formula & space group & method & max. polar LO freq. [cm-1] \\
\hline
monoclinic Ag₂ZnSiO₄ & Pc & DFT-r2SCAN & 955 \\